DFT results

Calculations on Mg4Mo2O9 [C2/c] with HSE06 with spin-orbit coupling where it matters, at 300 K (remark: without spin-orbit coupling) yield a density-of-states mass of the electrons in HSE06 of 8.66 mₑ.

With HSE06 with spin-orbit coupling where it matters, at 300 K, we obtain for monoclinic CaClI [No. 12] a density-of-states mass of the electrons in HSE06 of 1.53 mₑ.